According to r²SCAN, averaged at 300 K, tetragonal AgMnAs (space group P4/nmm, #129) has an average effective mass of holes of 1.12 m_0. According to r²SCAN, averaged at 300 K, tetragonal MnLiP (space group P4/nmm, #129) has an average effective mass of holes of 1.05 m_0. According to r²SCAN, averaged at 300 K, monoclinic SnHfSr<sub>2</sub>O<sub>6</sub> (space group P2<sub>1</sub>/m, #11) has an average effective mass of holes of 3.18 m_0. At the a calculation of effective masses (r²SCAN on HSE06+D3's structure, without spin-orbit coupling) level, trigonal ZrIn<sub>2</sub>S<sub>4</sub>Cl<sub>2</sub> (space group P-3m1, #164) shows an average effective mass of holes of 1.57 m_0, an electron effective mass for density of states calculations of 3.21 m_0, an electron effective mass in the lightest direction of 0.58 m_0, an energy separation to the next conduction band at the CBM of 1.20 eV, a m*<sub>DOS</sub>,h of 6.05 m_0 and a smallest principal effective mass of holes of 1.45 m_0. According to r²SCAN+rVV10, averaged at 300 K, orthorhombic LaSeCl (space group Pnma, #62) has an average effective mass of holes of 0.95 m_0. At the r²SCAN, averaged at 300 K level, Cd2BeSi2O7 (space group P-421m) shows an average effective mass of holes of 4.30 m_0. According to r²SCAN+rVV10, averaged at 300 K, monoclinic Sn<sub>3</sub>ZnCuP<sub>5</sub> (space group C2, #5) has an average effective mass of holes of 0.39 m_0. At the r²SCAN, averaged at 300 K level, rhombohedral NaGeP (space group R3m, #160) shows an average effective mass of holes of 0.468 m_0. According to r²SCAN+U+rVV10, averaged at 300 K, cubic perovskite potassium manganese trichloride has an average effective mass of holes of 2.50 m_0. At the r²SCAN+rVV10, averaged at 300 K level, rhombohedral AlBiO<sub>3</sub> shows an average effective mass of holes of 2.32 m_0. According to r²SCAN+D4, averaged at 300 K, monoclinic ScTeBr (space group P2<sub>1</sub>/m, #11) has an average effective mass of holes of 0.56 m_0. At the r²SCAN+rVV10, averaged at 300 K level, PbSbO2Br (space group Cmcm) shows an average effective mass of holes of 1.46 m_0. At the r²SCAN+rVV10, averaged at 300 K level, InSb2S4Cl (space group P21/m) shows an average effective mass of holes of 2.10 m_0. According to r²SCAN, averaged at 300 K, orthorhombic AgKO (space group Cmme, #67) has an average effective mass of holes of 0.96 m_0. According to a calculation of effective masses (r²SCAN on HSE06's structure, without spin-orbit coupling), hexagonal Ba<sub>3</sub>AsN (space group P6<sub>3</sub>/mmc, #194) has an average effective mass of holes of 0.39 m_0, an electron effective mass for density of states calculations of 0.80 m_0, an electron effective mass in the lightest direction of 0.34 m_0, an electron effective mass in the heaviest direction of 1.28 m_0, an energy separation to the next conduction band at the CBM of 0.00 eV and a m*<sub>DOS</sub>,h of 0.39 m_0. At the r²SCAN, averaged at 300 K level, orthorhombic SnInSeCl (space group Pmn2<sub>1</sub>, #31) shows an average effective mass of holes of 0.34 m_0.